DFT-r2SCAN gives Mn interstitial migration in BN in F-43m, no. 216 (zinc-blende, doubly positive, unpaired electrons: 1) (remark: If the spin changes on the way, to 3 unpaired electrons, the barrier in r2SCAN could be as low as 2.72 eV; If the spin changes on the way, to 3 unpaired electrons, the barrier in HSE06 could be as low as 2.59 eV) a migration barrier (in all three dimensions) of 2.83 eV.
DFT-r2SCAN gives C interstitial migration in ZnO in P6_3mc, no. 186 (wurtzite, doubly positive) a migration barrier (within the (0 0 1) plane) of 1.04 eV and a upper bound on the migration barrier (in all three dimensions) of 1.22 eV.
DFT-HSE06 gives Si interstitial migration in GaAs (zinc-blende, doubly positive) a migration barrier (in all three dimensions) of 1.07 eV.
r2SCAN on a learned potential's paths gives N vacancy (V_N) diffusion in Ti7MoN8 in Fm-3m, no. 225 (path: the easiest) a migration barrier of 3.48 eV.
RPA+ on r2SCAN's orbitals gives B interstitial migration in Si (diamond-cubic, singly negative) (remark: r2SCAN's gap at that k-point is only 0.32 eV in one structure, and the RPA is unsure at small gaps) a migration barrier (in all three dimensions) of 0.53 eV.
CCSD(T) embedded in RPA+ predicts that Cl interstitial migration in HfSiO4 (zircon-type, singly positive) (remark: The lowest form's or the saddle's largest moves, in the smaller cell and then in HSE06, add up to over 0.8 Å, so HSE06's value is less sure; this method missed its lab check) has a migration barrier (along [0 0 1]) of 0.22 eV.
DFT-HSE06 gives migration of the In_Hf–V_Hf pair in HfO2 in P2_1/c, no. 14 (monoclinic, net charge -5) (remark: The guest and the vacancy have formal charges of one sign, so they may repel, and be kept together only by the definition) a migration barrier (along [0 0 1]) of 2.96 eV and a top of the highest hop in which the guest moves of 1.02 eV.
DFT-HSE06 gives Na interstitial migration in La2O3 (hexagonal, singly positive) (remark: this method missed its lab check) a migration barrier (within the (0 0 1) plane) of 1.46 eV.